tetragonal Sr2Ba2Se3Te in I4/mmm was studied in r2SCAN meta-GGA, where its unit cell volume equals 575.1 Å³ and its number of atoms in the cell equals 16.
tetragonal PoSe in P4/mmm was studied in MS-B86bl, where its unit cell volume (2 atoms) equals 60.83 Å³.
Within DFT-LDA, rock-salt CsBr is found to have a unit cell volume of 348.3 Å³, a number of formula units Z of 4 and a volume per atom of 43.54 Å³.
Within AM05, hexagonal Gd5Si3 in P6_3/mcm is found to have a unit cell volume of 392.3 Å³, a number of atoms in the cell of 16 and a volume per atom of 24.52 Å³.